{"compound": "TeSeI2", "space_group": "Cm", "method": "r2SCAN+rVV10", "ΔEf [eV per atom]": -0.01}
{"compound": "CoGd2BaO5", "space_group": "Immm", "method": "r2SCAN+U", "ΔEf [eV per atom]": -3.07}
{"compound": "GaAl2CuLa", "space_group": "I4mm", "method": "rMS-RPBEl", "ΔEf [eV per atom]": -0.57}
{"compound": "RuTaLiGe", "space_group": "F-43m", "method": "RPA@r2SCAN", "ΔEf [eV per atom]": -0.43}
{"compound": "Ba3PCl3", "space_group": "Pm-3m", "method": "PET-OMat-S (machine-learned potential)", "ΔEf [eV per atom]": -2.14}
{"compound": "LaAt4", "space_group": "P-1", "method": "r2SCAN+rVV10", "ΔEf [eV per atom]": -1.17}
{"compound": "Pt5PdV2", "space_group": "Pbam", "method": "r²SCAN", "ΔEf [eV per atom]": -0.49}
{"compound": "CdI2-type FeI2", "method": "BEEF-vdW", "ΔEf [eV per atom]": -0.14, "experiment": "formation enthalpy -24.2 kcal/mol (298 K)"}
{"compound": "AlCu2Pd6", "space_group": "Fmmm", "method": "r²SCAN", "ΔEf [eV per atom]": -0.37}
{"compound": "Sc2Ti2O7", "space_group": "P-1", "method": "r2SCANh", "ΔEf [eV per atom]": -3.58}
{"compound": "AlGaZnSc", "space_group": "Pmmm", "method": "MACE-MPA-0 (machine-learned potential)", "ΔEf [eV per atom]": -0.45}
{"compound": "P2Te", "space_group": "P21/m", "method": "BEEF-vdW", "ΔEf [eV per atom]": 0.13}